Calculated properties

With DFT (LDA), we obtain for HfPt4Se9Te (space group P3m1) (remark: doubtful: it relaxed to a cell whose proportions differ from the given one's by over 8%) a volume of the unit cell of 309.3 Å³, a number of formula units Z of 1 and a volume per atom of 20.62 Å³.
With DFT-PBEsol, we obtain for monoclinic Hg2 Mg1 S2 Te3 Zn2 (space group Pm) a volume of the conventional unit cell of 556.0 Å³ and a number of formula units Z of 2.
Calculations on beta-SiB3 with DFT (r2SCAN) yield a cell volume of 650.9 Å³, a number of atoms in the cell of 64 and a volume per atom of 10.17 Å³.
Calculations on La2Au6Ga3 (space group R-3c) with DFT (r2SCAN) yield a cell volume (hexagonal axes, 66 atoms) of 1344 Å³.
Calculations on hexagonal Ag1 La1 Pb1 (space group P6_3mc) with DFT-PBEsol yield a unit cell volume of 158.8 Å³, a number of atoms in the cell of 6 and a volume per atom of 26.46 Å³.
Calculations on monoclinic Bi1 S5 Sb2 (space group C2/m) with HSE06+D3 yield a unit cell volume (32 atoms) of 744.6 Å³.
Calculations on Mg4PdPtCu6 (space group R-3m) with DFT (r2SCAN) yield a unit cell volume (hexagonal axes) of 528.3 Å³ and a number of formula units Z of 3.
Calculations on trigonal Ca1 Sn2 Te3 (space group P-3m1) with PET-OMat-S (machine-learned potential) yield a volume of the conventional unit cell of 199.4 Å³, a number of atoms in the cell of 6 and a volume per atom of 33.23 Å³.
Calculations on monoclinic Ba1 O8 P2 Se1 (space group C2/m) with hybrid DFT (HSE06) yield a unit-cell volume of 335.9 Å³, a number of atoms in the cell of 24 and a volume per atom of 14.00 Å³.
With PET-MAD-S 1.6 (machine-learned potential), we obtain for trigonal F6 Ga1 Hg1 In1 (space group P312) a unit cell volume (Z = 1) of 154.3 Å³.
With PBE0, we obtain for demicheleite-(Cl) (BiSCl) (space group Pnma) (remark: it relaxed far from the starting structure) a unit-cell volume of 344.6 Å³ and a number of atoms in the cell of 12.
With MACE-MPA-0 (machine-learned potential), we obtain for orthorhombic Nb2 O8 Ru1 W1 (space group Pmmm) (remark: doubtful: it relaxed to a cell whose proportions differ from the given one's by over 8%) a unit cell volume of 144.4 Å³ and a number of atoms in the cell of 12.